DFT results

## hexagonal In2BaP2 [P63/mmc, hexagonal]
PET-OMat-S (machine-learned potential) results
unit cell volume (10 atoms): 287.4 Å³

## orthorhombic ZnLiF3 [Cmcm, orthorhombic]
DFT-PBE results
unit cell volume (Z = 4): 215.6 Å³
volume per atom: 10.78 Å³